{"compound": "VZr4N4", "space_group": "I4/m, No. 87", "method": "r²SCAN", "remark": "metallic, and in good metals electrons carry most of the heat", "K/μ": 1.51, "P-wave velocity VP [km/s]": 7.40, "transverse wave speed cT [km/s]": 4.39, "average speed of sound [km/s]": 4.86, "Debye temperature TD [K]": 620, "minimum phonon thermal conductivity [W m-1 K-1]": 1.7}
{"compound": "RhScLiSb", "space_group": "F-43m, No. 216", "method": "SevenNet-0 (machine-learned potential)", "bulk modulus [GPa]": 115}
{"compound": "Al2Ti6N", "space_group": "P-3m1, No. 164", "method": "r²SCAN", "d ln M/d ln V": 1.86, "hydrostatic bulk modulus [GPa]": 136}
{"compound": "ScAlF6", "space_group": "Fm-3m", "system": "electrons", "method": "HSE06 with spin–orbit coupling", "remark": "The electrons are so heavy that they may hop rather than move in bands, which the calculation assumes", "Seebeck coefficient at 600 K and a carrier concentration of 1e+18 cm⁻³ [μV/K]": -909, "Seebeck coefficient at 600 K and a carrier concentration of 1e+19 cm⁻³ [μV/K]": -710, "Seebeck coefficient at 600 K and a carrier concentration of 1e+20 cm⁻³ [μV/K]": -512, "Seebeck coefficient at 600 K and a carrier concentration of 1e+21 cm⁻³ [μV/K]": -313}
{"compound": "monoclinic Pt2LaGe2", "space_group": "P2_1/c, No. 14", "method": "r²SCAN", "stiffness coefficient c44 [GPa]": 37.4, "stiffness coefficient c55 [GPa]": 56.7, "stiffness coefficient c66 [GPa]": 57.6, "stiffness coefficient c15 [GPa]": 1.8, "stiffness coefficient c25 [GPa]": 0.4, "stiffness coefficient c35 [GPa]": 0.1}
{"compound": "VCs2Br5Cl", "space_group": "Fmm2, No. 42", "method": "r²SCAN with spin–orbit coupling", "orbital magnetic moment of vanadium with spins along [1 0 −0.06] [Bohr magnetons]": -0.066, "V orbital magnetic moment (spin quantization axis along b) [Bohr magnetons]": -0.062}
{"compound": "Hf2OCl5", "space_group": "I4/mmm, No. 139", "method": "r²SCAN", "a-axis lattice constant [Å]": 6.999, "c-axis lattice parameter [Å]": 8.923, "density [g/cm3]": 4.181, "avg. NN distance rNN [Å]": 2.287, "shortest O–neighbor distance in the first coordination shell [Å]": 1.930, "longest center-to-vertex distance in the O coordination polyhedron [Å]": 1.930}
{"compound": "amorphous HfO2–SiO2 (72 mol% HfO2, 28 mol% SiO2)", "method": "r²SCAN+rVV10", "remark": "a learned potential made the glass", "harmonic cV at 100 K [J g⁻¹ K⁻¹]": 0.129, "harmonic cV at 150 K [J g⁻¹ K⁻¹]": 0.193, "harmonic cV at 200 K [J g⁻¹ K⁻¹]": 0.244, "harmonic cV at 250 K [J g⁻¹ K⁻¹]": 0.284, "harmonic cV at 300 K [J g⁻¹ K⁻¹]": 0.315, "harmonic cV at 400 K [J g⁻¹ K⁻¹]": 0.357}
{"compound": "YInSnCl6", "space_group": "P312", "method": "r²SCAN+rVV10", "principal EFG component Vzz at the Y site [×10²¹ V/m²]": 0.57, "Y-site field-gradient asymmetry parameter": 0.00, "principal EFG component Vzz at the In site [×10²¹ V/m²]": 0.72, "In-site field-gradient asymmetry parameter": 0.00, "size of the In NMR quadrupolar coupling CQ [MHz]": 13.4, "highest pure quadrupole resonance frequency of indium [MHz]": 2.24}
{"compound": "ordered In0.5Al0.5Cl3", "space_group": "C2, No. 5", "system": "ε_biax = +1% in the (001) plane, all other strains zero", "method": "r²SCAN+D3(BJ)", "frequency of the lowest Γ-point optical mode (negative values denote imaginary frequencies) [cm⁻¹]": 83.58}
{"compound": "Li4SeO5", "space_group": "C2/c, No. 15", "system": "300 K", "method": "r²SCAN", "phononic part of the thermal conductivity for heat flow along the crystallographic a axis [W m-1 K-1]": 11, "lattice thermal conductivity along the b axis [W m-1 K-1]": 6.3, "κph ∥ c [W m-1 K-1]": 7.8}
{"compound": "cubic CoSi (110)/hexagonal Co (0001) stack", "method": "r²SCAN+rVV10", "work of separation per unit area [J m-2]": 3.77, "shortest interatomic distance across the interface [Å]": 2.20, "contact potential across the interface [eV]": -0.02}
{"compound": "Ti4Nb3Bi", "space_group": "P4/mmm", "method": "r²SCAN", "average Ti Bader charge [e]": 0.78, "average Nb Bader charge [e]": -0.62, "average Bi Bader charge [e]": -1.26}
{"compound": "Cs2PdIrO4", "space_group": "Amm2", "method": "r²SCAN", "size of the spin moment per iridium atom with spin-orbit interaction included [Bohr magnetons]": 1.11, "size of the spin moment per oxygen atom with spin-orbit interaction included [Bohr magnetons]": 0.26}
{"compound": "IrSrF6", "space_group": "R-3, No. 148", "method": "r²SCAN", "Ir–F nearest-neighbor distance [Å]": 1.94, "Sr–F nearest-neighbor distance [Å]": 2.44}
{"compound": "BaCeW2N6", "space_group": "Amm2", "method": "r²SCAN", "ΔHf [eV/atom]": -1.0}
{"compound": "Na3Fr2I2Br3", "space_group": "C2/m, No. 12", "method": "HSE", "frequency of the lowest Γ-point optical mode (negative values denote imaginary frequencies) [cm⁻¹]": 25.85}
{"compound": "Cu2YSr", "space_group": "P4/mmm, No. 123", "method": "r²SCAN", "average Bader volume per Sr atom [Å³]": 21.6, "average Bader volume per Y atom [Å³]": 16.8, "average Bader volume per Cu atom [Å³]": 28.1}
{"compound": "CaCuScTe3", "space_group": "Pnma", "method": "r²SCAN+rVV10", "average Ca Bader charge [e]": 1.48, "average Cu Bader charge [e]": 0.13, "average Sc Bader charge [e]": 1.69, "average Te Bader charge [e]": -1.10}
{"compound": "ZnSc2Si2", "space_group": "C2/m, No. 12", "method": "r²SCAN", "g(EF) [per eV per atom]": 0.50}
{"compound": "BeKSb", "space_group": "P6_3/mmc, No. 194", "method": "DD-r²SCANH", "calculated Eg^dir [eV]": 2.080}
{"compound": "Fm-3m ScB12(100) on Fm-3m RbI(100)", "method": "r²SCAN+rVV10", "shortest interatomic distance across the interface [Å]": 3.16, "interfacial dipole energy [eV]": 1.27}
{"compound": "SrMn2Sb2", "space_group": "P-3m1", "method": "r²SCAN+rVV10 and HSE06", "frequency of the strongest IR mode [cm⁻¹]": 179, "intensity of the strongest IR band [km/mol]": 349, "total integrated IR intensity [km/mol]": 705, "highest polar LO phonon frequency [cm⁻¹]": 220}
{"compound": "amorphous TiO2–HfO2–GeO2 (58 mol% TiO2, 37 mol% HfO2, 5 mol% GeO2)", "method": "r²SCAN+rVV10", "remark": "a learned potential made the glass", "average Born dynamical charge of germanium [e]": 4.04, "average Born dynamical charge of hafnium [e]": 5.27, "average Born dynamical charge of oxygen [e]": -2.52, "average Born dynamical charge of titanium [e]": 4.99}
{"compound": "β-Ga2O3", "system": "diffusion of interstitial Be, +2 charge state", "method": "CCSD(T) embedded in RPA+", "remark": "this method missed its lab check", "activation energy for migration along [0 1 0] [eV]": 0.85}
{"compound": "Mg2AlO5B", "space_group": "Pbam, No. 55", "system": "600 K", "method": "r²SCAN", "frequency at 50% cumulative lattice thermal conductivity [cm⁻¹]": 155, "frequency at 90% cumulative lattice thermal conductivity [cm⁻¹]": 366}
{"compound": "CoAt2", "space_group": "I-42d, No. 122", "method": "HSE", "calculated band gap [eV]": 2.8}
{"compound": "C18H13Br2Cl", "space_group": "C2", "method": "r²SCAN with spin–orbit coupling", "energy separation of the spin-split valence bands [meV]": 0.00, "SOC-induced conduction-band spin splitting [meV]": 5}
{"compound": "farringtonite-type Co3P2O8", "system": "neutral Co-site vacancy, Wyckoff 4e, x = 0.02, y = 0.14, z = 0.61, cobalt-rich growth conditions", "method": "r²SCAN+U", "variation of the total magnetic moment [Bohr magnetons]": 1}
{"compound": "AuPdLa2", "space_group": "Amm2, No. 38", "method": "r²SCAN", "g(EF) [per eV per atom]": 0.93}
{"compound": "Al5GaNi6", "space_group": "Cmmm, No. 65", "method": "r²SCAN", "density of states within about 0.4 eV of the Fermi energy [states/eV per atom]": 0.436}
{"compound": "MoIr3Al2", "space_group": "P4/mmm", "method": "r²SCAN", "G [GPa]": 166, "elastic modulus [GPa]": 416, "Poisson ratio (ν)": 0.25, "density [g/cm3]": 14.5, "hydrostatic bulk modulus [GPa]": 279, "A^U": 0.17}